Calculations on NaCeO(PO4) (C2/c, No. 15) with r²SCAN yield a splitting between the lowest and second-lowest conduction bands of 0.00 eV, a valence-band hole effective mass of 2.7 m_0, a mh* (DOS) of 7.3 m_0, a 300 K effective density of valence-band states NV of 4.9e+20 per cm³ and an energy offset between the first and second valence bands of 0.21 eV.